cubic InIr7 (space group Fm-3m), neutral B at an interstitial site, Ir-rich environment, 32 atoms per supercell
functional: r2SCAN
remark: doubtful
ΔEf: 0.9 eV

cubic RhFeNb6 (space group Pm-3), neutral Fe monovacancy, at the Fe-rich extreme
functional: r²SCAN+rVV10
ΔEf: 3.3 eV

tetragonal Pd2Mg4Sr (space group P42/mnm), neutral Pd monovacancy, 28-atom simulation cell, with respect to the elemental phases
functional: PET-MAD-S 1.6 (machine-learned potential)
ΔEf: 1.9 eV

Mg3Cd3S4Te2 (space group P3m1), neutral Cd vacancy (next to 3 S and 1 Te), 48-atom cell, from the pure elements
functional: HSE06
remark: doubtful: it includes the strain energy of another functional's geometry
ΔEf: 3.6 eV

Y6ZnGeN8 (space group P-42m), neutral N vacancy (next to 3 Y and 1 Zn), 32-atom cell, from the pure elements
functional: r²SCAN+D3(BJ)-ATM
remark: doubtful: the cell isn't fully relaxed
ΔEf: 2.6 eV

monoclinic Zn3MgS4 (space group Pm), neutral Mg monovacancy, at the Mg-rich extreme
functional: r2SCAN
ΔEf: 6.0 eV

trigonal Cd2YbSb2 (space group P-3m1), neutral Yb monovacancy, 30-atom simulation cell, with respect to the elemental phases
functional: MS-B86bl
remark: doubtful: it includes the strain energy of another functional's geometry
ΔEf: 3.0 eV

Mg7TiH16 (space group Fm-3m), neutral Mg interstitial, 24-atom cell, from the pure elements
functional: HSE06
remark: doubtful: it includes the strain energy of another functional's geometry
ΔEf: 3.4 eV

monoclinic Sc6Se5S (space group C2/m), neutral S self-interstitial, 36-atom simulation cell, with respect to the elemental phases
functional: vdW-DF2
remark: doubtful: it includes the strain energy of another functional's geometry
ΔEf: 2.6 eV

monoclinic Yb2Si5N8 (space group Cc), neutral N monovacancy, at the N-rich extreme
functional: r2SCAN
ΔEf: 3.7 eV

tetragonal Al4Cr3 (space group I4/mmm), neutral Al monovacancy (next to 8 Al and 6 Cr), Cr-rich environment, 35 atoms per supercell
functional: rVV10
remark: doubtful: it includes the strain energy of another functional's geometry
ΔEf: 2.5 eV

CdZn6Te7 (space group R3m), neutral Zn vacancy (site 1 of 6), 42-atom cell, from the pure elements
functional: PBEsol
ΔEf: 2.1 eV

hexagonal Pr3WO9B (space group P63), neutral W monovacancy, at the W-rich extreme
functional: r2SCAN
ΔEf: 14.2 eV

orthorhombic Zn3PdLa2 (space group Pmm2), neutral La monovacancy, under La-rich growth conditions, 1a site at x = 0, y = 0, z = 0
functional: r2SCAN
ΔEf: 2.8 eV

trigonal CrI3 (space group P-31m), neutral Cr monovacancy, Cr-rich environment, 24 atoms per supercell
functional: HSE06+D3(BJ)
remark: doubtful: it includes the strain energy of another functional's geometry
ΔEf: 5.6 eV

monoclinic Pd8Fe3 (space group C2/m), neutral Fe monovacancy, under Fe-rich growth conditions, 2a site at x = 0, y = 0, z = 0
functional: r2SCAN
ΔEf: 1.9 eV

orthorhombic BiY4Te3 (space group Cmmm), neutral Bi monovacancy, 32-atom simulation cell, with respect to the elemental phases
functional: r2SCAN
ΔEf: 3.1 eV

orthorhombic CoCrHf (space group Amm2), neutral Hf monovacancy (next to 5 Co, 7 Cr and 4 Hf), 36-atom simulation cell, with respect to the elemental phases
functional: r2SCAN
ΔEf: 3.6 eV

trigonal Ga2Nb3ZrC2 (space group P3m1), neutral Zr monovacancy, at the Zr-rich extreme
functional: r2SCAN
ΔEf: 4.2 eV

SrAg2Si2 (space group I4/mmm), neutral Ag vacancy, Ag-rich
functional: r2SCAN
ΔEf: 1.2 eV

Ti2V2GeSi (space group P4mm), neutral Ti vacancy (next to 1 Ge and 4 Si), 24-atom cell, from the pure elements
functional: optB88-vdW
remark: doubtful: it includes the strain energy of another functional's geometry
ΔEf: 3.7 eV

tetragonal NiMgSi (space group I4/mmm), neutral antisite Si on the Mg sublattice, 30-atom simulation cell, with respect to the elemental phases
functional: r2SCAN
ΔEf: 0.9 eV

monoclinic GaAuSe2 (space group Cc), neutral Se monovacancy (site 2 of 2), 32-atom simulation cell, with respect to the elemental phases
functional: HSE06
remark: doubtful: it includes the strain energy of another functional's geometry
ΔEf: 1.7 eV

Ru2Pt5AgAl7 (space group Cm), neutral Ru vacancy (site 1 of 2), 45-atom cell, from the pure elements
functional: HSE06
remark: doubtful: it includes the strain energy of another functional's geometry
ΔEf: 1.0 eV

rhombohedral Al3GaHf2 (space group R-3m), neutral antisite Hf on the Ga sublattice, 24-atom simulation cell, with respect to the elemental phases
functional: TM
remark: doubtful: it includes the strain energy of another functional's geometry
ΔEf: 1.9 eV

trigonal Al4Ga4Te3Se5 (space group P3m1), neutral Te monovacancy (site 1 of 3), 48-atom simulation cell, with respect to the elemental phases
functional: rev-vdW-DF2
remark: doubtful: it includes the strain energy of another functional's geometry
ΔEf: 1.5 eV

BaGaN (space group P4/nmm), neutral N vacancy, N-rich
functional: r2SCAN
ΔEf: 1.3 eV

monoclinic TiCrAgS4 (space group P2), neutral antisite Cr on the Ti sublattice (site 1 of 2), 28-atom simulation cell, with respect to the elemental phases
functional: PET-OMat-S (machine-learned potential)
ΔEf: 2.0 eV

Li2MnTeO6 (space group C2), neutral H interstitial, 30-atom cell, from the pure elements
functional: r²SCAN+rVV10
remark: doubtful: it includes the strain energy of another functional's geometry
ΔEf: -0.5 eV

rhombohedral TaTi3C2 (space group R-3m), neutral C monovacancy (next to 2 Ta and 4 Ti), 24-atom simulation cell, with respect to the elemental phases
functional: r2SCAN
ΔEf: 3.0 eV

triclinic BaAs2Te2Se6 (space group P-1), neutral As monovacancy, 33-atom simulation cell, with respect to the elemental phases
functional: PBEsol
remark: doubtful
ΔEf: 1.0 eV

tetragonal Pt2Ge (space group I4/mmm), neutral Ge monovacancy, Ge-rich environment, 24 atoms per supercell
functional: r2SCAN
ΔEf: 2.6 eV